First-principles data

Cd2Zn5O7 (space group R3m) by DFT (PBE) -> volume of the conventional unit cell (hexagonal axes) 571.5 Å³, number of atoms in the cell 42
Ba3Zn3N4 (space group P4/mmm) by r2SCAN meta-GGA -> conventional cell volume (30 atoms) 610.5 Å³, volume per atom 20.35 Å³